First-principles data

1. CrOF3 (space group P4_1): r2SCAN+U+rVV10 volume of the conventional unit cell (Z = 4) 228.0 Å³